Calculated properties

With DFT (PBEsol), we obtain for orthorhombic PtTiGe$_2$ (Pmn2$_1$, orthorhombic) a conventional cell volume of 130.0 Å³ and a number of formula units Z of 2. Calculations on PIBr2 (Pnma) with r2SCAN+D4 yield a conventional cell volume of 566.1 Å³ and a number of atoms in the cell of 16. Calculations on In4AlP4As (I-4m2) with r2SCAN meta-GGA yield a conventional cell volume of 501.3 Å³ and a number of atoms in the cell of 20. Calculations on trigonal ordered In$_{0.5}$Ga$_{0.5}$N (P3m1, trigonal) with GFN1-xTB (tight binding) yield a conventional cell volume (8 atoms) of 119.6 Å³ and a volume per atom of 14.96 Å³. With PET-OMat-S (machine-learned potential), we obtain for trigonal ZrHfSiSe$_6$ (P3m1, trigonal) a conventional cell volume (9 atoms) of 194.7 Å³. With r2SCAN+U, we obtain for Li2V6O15 (C2/m) a conventional cell volume of 520.7 Å³ and a number of formula units Z of 2. Calculations on Ba3YWAs5 (P-1) with r2SCAN meta-GGA yield a conventional cell volume (40 atoms) of 1252 Å³. Calculations on orthorhombic GeSi$_3$O$_8$ (Cmmm, orthorhombic) with vdW-DF2 yield a conventional cell volume of 211.1 Å³, a number of formula units Z of 2 and a volume per atom of 8.794 Å³. With r2SCAN+rVV10, we obtain for Bi2Sn2O5 (P21) a conventional cell volume (72 atoms) of 1197 Å³. Calculations on orthorhombic GeScInTe$_4$ (Cmme, orthorhombic) with PET-MAD-S 1.6 (machine-learned potential) yield a conventional cell volume of 849.1 Å³ and a number of formula units Z of 4. With r2SCAN+rVV10, we obtain for orthorhombic Al$_2$SrSe$_4$ (Cccm, orthorhombic) a conventional cell volume (Z = 4) of 742.8 Å³ and a volume per atom of 26.53 Å³. With r2SCAN meta-GGA, we obtain for Cu2TiSe3 (C2/m) a conventional cell volume (Z = 4) of 469.1 Å³. With r2SCAN meta-GGA, we obtain for cubic YbPo (Fm$\bar{3}$m, cubic) a conventional cell volume (Z = 4) of 269.9 Å³ and a volume per atom of 33.74 Å³. With DFT (PBEsol), we obtain for M'-yttrium tantalate (P2/c, monoclinic) a conventional cell volume of 145.3 Å³ and a number of formula units Z of 2. Calculations on HfZrTiPd4As4 (Pm) with r2SCAN meta-GGA yield a conventional cell volume of 194.1 Å³ and a number of formula units Z of 1. With r2SCAN+rVV10, we obtain for cubic K2SiH6 (Fm-3m) a conventional cell volume (36 atoms) of 455.0 Å³. Calculations on rhombohedral Ga$_5$P$_3$AsSb (R3m, rhombohedral) with r2SCAN meta-GGA yield a conventional cell volume (hexagonal axes) of 670.5 Å³ and a number of formula units Z of 3. Calculations on monoclinic C$_{12}$H$_8$Ag$_2$FeN$_8$ (C2/c, monoclinic) with r2SCAN+rVV10 yield a conventional cell volume of 1391 Å³ and a number of atoms in the cell of 124. With r2SCAN meta-GGA, we obtain for tetragonal Ru$_2$NiSc$_3$ (P4/mmm, tetragonal) a conventional cell volume (Z = 1) of 96.36 Å³. Calculations on trigonal Ti$_6$CO$_2$ (P$\bar{3}$1m, trigonal) with r2SCAN meta-GGA yield a conventional cell volume (9 atoms) of 111.3 Å³ and a volume per atom of 12.37 Å³. With r2SCAN+rVV10, we obtain for rhombohedral AuIr$_3$La$_8$Te$_4$ (R$\bar{3}$m, rhombohedral) a conventional cell volume (hexagonal axes) of 1464 Å³, a number of atoms in the cell of 48 and a volume per atom of 30.50 Å³.